formula	space group	theory	optical reflectivity R at 450 nm [%]	optical reflectivity R at 550 nm [%]	optical reflectivity R at 633 nm [%]	optical reflectivity R at 650 nm [%]
orthorhombic LiPb2SbS4	Imma	r²SCAN	46	49	46	46
cubic Sc-Rh compound Sc2Rh	Fd-3m	r²SCAN	52	59	51	50
hexagonal Sc-Mg-Zr compound Sc2Mg6Zr	P6/mmm	r²SCAN	54	66	66	67
orthorhombic Sc-Ag-In-Sn compound ScAgInSn	Pmmm	r²SCAN	55	64	65	65
tetragonal barium gold gallium silicide Ba2Au4GaSi3	P-4m2	r²SCAN	46	53	55	56
rhombohedral La8NSe4S3	R-3m	r²SCAN+rVV10	15	11	46	52
tetragonal calcium magnesium bismuth nitride Ca2MgBiN	P4/mmm	r²SCAN	37	33	31	31
Ca2CuAg	P4/mmm	r²SCAN	43	66	66	63